| compound | symmetry | method | remark | result |
|---|---|---|---|---|
| MoRuRhPt | No. 47 | SOGGA | - | volume 14.0 Å^3/atom |
| Pd2AuIn2 | No. 127 | r²SCAN | - | size of the In NMR quadrupolar coupling CQ 206 MHz; highest zero-field quadrupole resonance frequency of the In nuclei 32.6 MHz |
| CoNb4S8 | No. 194 | r²SCAN | - | minimum cobalt–sulfur bond distance d_min 2.41 Å; minimum niobium–sulfur bond distance d_min 2.44 Å |
| hexagonal Ti(10-10)/L-Mg2NF(001) interface | - | r2SCAN+rVV10 with HSE06 band edges | this method failed a lab check: a barrier's change between two metals on one substrate | Ec − EF at the interface 0.777 eV; EF − Ev at the interface 2.90 eV |